Calculated properties

With r²SCAN, we obtain for RhSb2 (P21/c) (remark: may be too low, without LO-TO splitting) an ω_max of 236 cm-1.
With r²SCAN+U, we obtain for WInMg2O6 (P1) an ω_max of 802 cm-1, a highest LO phonon frequency at Γ of 800 cm-1, an average phonon frequency ⟨ω⟩ of 369 cm-1, a Debye temperature from the mean phonon frequency of 709 K, a widest phononic band gap of 44 cm-1 and a zero-point energy of 68.7 meV atom⁻¹.
Calculations on B19 AuTi martensite with r²SCAN yield an ω_max of 234 cm-1, an average phonon frequency ⟨ω⟩ of 140 cm-1, a Debye temperature from the mean phonon frequency of 269 K, a widest phononic band gap of 0 cm-1, a zero-point energy of 26.1 meV atom⁻¹ and a specific heat cv at 298 K of 0.195 J g⁻¹ K⁻¹.
With r²SCAN, we obtain for Cr5NaSe8 (C2/m) (remark: has imaginary modes; may be too low, without LO-TO splitting) an ω_max of 308 cm-1.
With r²SCAN+rVV10, we obtain for ThMnTe3 (Cmcm) an ω_max of 222 cm-1, a highest LO phonon frequency at Γ of 222 cm-1, an average phonon frequency ⟨ω⟩ of 103 cm-1, a Debye temperature from the mean phonon frequency of 198 K, a widest phononic band gap of 39 cm-1 and a zero-point energy of 19.2 meV atom⁻¹.
Calculations on CuTiGe (Pnma) with r²SCAN yield an ω_max of 289 cm-1, an average phonon frequency ⟨ω⟩ of 191 cm-1, a Debye temperature from the mean phonon frequency of 367 K, a widest phononic band gap of 0 cm-1, a zero-point energy of 35.5 meV atom⁻¹ and a specific heat cv at 298 K of 0.376 J g⁻¹ K⁻¹.
Calculations on silicon(IV) oxide (SiO2) (I-42d) with r²SCAN yield an ω_max of 1237 cm-1, a highest LO phonon frequency at Γ of 1237 cm-1, an average phonon frequency ⟨ω⟩ of 568 cm-1, a Debye temperature from the mean phonon frequency of 1089 K, a widest phononic band gap of 247 cm-1 and a zero-point energy of 105.6 meV atom⁻¹. Measurements on SiO2 (amorphous) find a Debye temperature of 495 K (from elastic constants, from low-temperature elastic constants).
Calculations on Mg2Al2Te2S3 (P-3m1) with r²SCAN+rVV10 yield an ω_max of 570 cm-1, an average phonon frequency ⟨ω⟩ of 211 cm-1, a Debye temperature from the mean phonon frequency of 406 K, a widest phononic band gap of 156 cm-1, a zero-point energy of 39.3 meV atom⁻¹ and a specific heat cv at 298 K of 0.445 J g⁻¹ K⁻¹.
With r²SCAN+rVV10, we obtain for ordered Hg0.5Zn0.5Te (Pmn21) an ω_max of 193 cm-1, a highest LO phonon frequency at Γ of 193 cm-1, an average phonon frequency ⟨ω⟩ of 105 cm-1, a Debye temperature from the mean phonon frequency of 202 K, a widest phononic band gap of 16 cm-1 and a zero-point energy of 19.6 meV atom⁻¹.
Calculations on Na3TiCl6 (P21/c) with r²SCAN+U yield an ω_max of 347 cm-1, a highest LO phonon frequency at Γ of 347 cm-1, an average phonon frequency ⟨ω⟩ of 155 cm-1, a Debye temperature from the mean phonon frequency of 297 K, a widest phononic band gap of 36 cm-1 and a zero-point energy of 28.8 meV atom⁻¹.
Calculations on witherite (barium carbonate) (Pnma) with r²SCAN yield an ω_max of 1532 cm-1, a highest LO phonon frequency at Γ of 1532 cm-1, an average phonon frequency ⟨ω⟩ of 504 cm-1, a Debye temperature from the mean phonon frequency of 967 K, a widest phononic band gap of 418 cm-1 and a zero-point energy of 93.8 meV atom⁻¹.
Calculations on ScCuAgF6 (C2/c) with r²SCAN yield an ω_max of 578 cm-1, a highest LO phonon frequency at Γ of 578 cm-1, an average phonon frequency ⟨ω⟩ of 245 cm-1, a Debye temperature from the mean phonon frequency of 469 K, a widest phononic band gap of 45 cm-1 and a zero-point energy of 45.5 meV atom⁻¹.
With r²SCAN+rVV10, we obtain for Cs4Bi2CdCl12 (R-3m) an ω_max of 297 cm-1, an average phonon frequency ⟨ω⟩ of 108 cm-1, a Debye temperature from the mean phonon frequency of 207 K, a widest phononic band gap of 42 cm-1, a zero-point energy of 20.1 meV atom⁻¹ and a specific heat cv at 298 K of 0.308 J g⁻¹ K⁻¹.
Calculations on tetragonal dimagnesium cobalt pentahydride with r²SCAN yield an ω_max of 2009 cm-1, an average phonon frequency ⟨ω⟩ of 783 cm-1, a Debye temperature from the mean phonon frequency of 1502 K, a widest phononic band gap of 666 cm-1, a zero-point energy of 145.6 meV atom⁻¹ and a specific heat cv at 298 K of 0.906 J g⁻¹ K⁻¹.
With r²SCAN, we obtain for Sc2Ca2Si2O (I4/mmm) (remark: may be too low, without LO-TO splitting) an ω_max of 497 cm-1.
With r²SCAN, we obtain for Mg6Cu16Si7-type Ni16Zr6Ge7 an ω_max of 311 cm-1, an average phonon frequency ⟨ω⟩ of 186 cm-1, a Debye temperature from the mean phonon frequency of 358 K, a widest phononic band gap of 0 cm-1, a zero-point energy of 34.7 meV atom⁻¹ and a specific heat cv at 298 K of 0.337 J g⁻¹ K⁻¹.
With r²SCAN+rVV10, we obtain for cupric sulfate (CuSO4) (P21/m) an ω_max of 1299 cm-1, a highest LO phonon frequency at Γ of 1299 cm-1, an average phonon frequency ⟨ω⟩ of 477 cm-1, a Debye temperature from the mean phonon frequency of 914 K, a widest phononic band gap of 196 cm-1 and a zero-point energy of 88.6 meV atom⁻¹.
With r²SCAN, we obtain for BiGaNi2Ti2 (I-42d) an ω_max of 307 cm-1, a highest LO phonon frequency at Γ of 307 cm-1, an average phonon frequency ⟨ω⟩ of 192 cm-1, a Debye temperature from the mean phonon frequency of 369 K, a widest phononic band gap of 9 cm-1 and a zero-point energy of 35.8 meV atom⁻¹.
Calculations on stannite SnCdAg2Se4 with r²SCAN+rVV10 (remark: has imaginary modes; may be too low, without LO-TO splitting) yield an ω_max of 242 cm-1.
With r²SCAN, we obtain for CrSr2N3 (P-1) an ω_max of 899 cm-1, a highest LO phonon frequency at Γ of 898 cm-1, an average phonon frequency ⟨ω⟩ of 342 cm-1, a Debye temperature from the mean phonon frequency of 656 K, a widest phononic band gap of 129 cm-1 and a zero-point energy of 63.6 meV atom⁻¹.
With r²SCAN, we obtain for Cu2SrS2 (Pnma) an ω_max of 323 cm-1, an average phonon frequency ⟨ω⟩ of 161 cm-1, a Debye temperature from the mean phonon frequency of 310 K, a widest phononic band gap of 0 cm-1, a zero-point energy of 30.0 meV atom⁻¹ and a specific heat cv at 298 K of 0.421 J g⁻¹ K⁻¹.
With r²SCAN+rVV10, we obtain for HfMn2Te4 (C2/m) (remark: may be too low, without LO-TO splitting) an ω_max of 196 cm-1.
Calculations on Sc2Se3 (R-3m) with r²SCAN+rVV10 yield an ω_max of 311 cm-1, a highest LO phonon frequency at Γ of 309 cm-1, an average phonon frequency ⟨ω⟩ of 167 cm-1, a Debye temperature from the mean phonon frequency of 320 K, a widest phononic band gap of 24 cm-1 and a zero-point energy of 31.0 meV atom⁻¹.
With r²SCAN+U, we obtain for LaMo3B4O12 (R32) an ω_max of 1417 cm-1, a highest LO phonon frequency at Γ of 1417 cm-1, an average phonon frequency ⟨ω⟩ of 521 cm-1, a Debye temperature from the mean phonon frequency of 1000 K, a widest phononic band gap of 209 cm-1 and a zero-point energy of 96.9 meV atom⁻¹.
Calculations on titanium monoarsenide (TiAs) (P63/mmc) with r²SCAN yield an ω_max of 305 cm-1, an average phonon frequency ⟨ω⟩ of 205 cm-1, a Debye temperature from the mean phonon frequency of 394 K, a widest phononic band gap of 0 cm-1, a zero-point energy of 38.2 meV atom⁻¹ and a specific heat cv at 298 K of 0.372 J g⁻¹ K⁻¹.
With r²SCAN+U+rVV10, we obtain for CoBr2·2H2O (C2/m) an ω_max of 3657 cm-1, a highest LO phonon frequency at Γ of 3657 cm-1, an average phonon frequency ⟨ω⟩ of 839 cm-1, a Debye temperature from the mean phonon frequency of 1610 K, a widest phononic band gap of 1872 cm-1 and a zero-point energy of 156.1 meV atom⁻¹.
With r²SCAN, we obtain for AuLaO2 (P63/mmc) an ω_max of 655 cm-1, an average phonon frequency ⟨ω⟩ of 249 cm-1, a Debye temperature from the mean phonon frequency of 478 K, a widest phononic band gap of 73 cm-1, a zero-point energy of 46.4 meV atom⁻¹ and a specific heat cv at 298 K of 0.231 J g⁻¹ K⁻¹.
With r²SCAN, we obtain for liberite (lithium beryllium silicate) an ω_max of 1068 cm-1, a highest LO phonon frequency at Γ of 1068 cm-1, an average phonon frequency ⟨ω⟩ of 528 cm-1, a Debye temperature from the mean phonon frequency of 1012 K, a widest phononic band gap of 70 cm-1 and a zero-point energy of 98.1 meV atom⁻¹.
With r²SCAN, we obtain for samarium orthoarsenate (SmAsO4) (I41/amd) an ω_max of 931 cm-1, a highest LO phonon frequency at Γ of 927 cm-1, an average phonon frequency ⟨ω⟩ of 384 cm-1, a Debye temperature from the mean phonon frequency of 737 K, a widest phononic band gap of 265 cm-1 and a zero-point energy of 71.5 meV atom⁻¹.
Calculations on PaPtMnO6 (C2/c) with r²SCAN yield an ω_max of 650 cm-1, a highest LO phonon frequency at Γ of 638 cm-1, an average phonon frequency ⟨ω⟩ of 351 cm-1, a Debye temperature from the mean phonon frequency of 674 K, a widest phononic band gap of 20 cm-1 and a zero-point energy of 65.3 meV atom⁻¹.
Calculations on Ba3Mg2Sb4 (C2/m) with r²SCAN+rVV10 (remark: may be too low, without LO-TO splitting) yield an ω_max of 251 cm-1.
With r²SCAN, we obtain for RhO(SO4) (C2/c) (remark: has imaginary modes; may be too low, without LO-TO splitting) an ω_max of 1147 cm-1.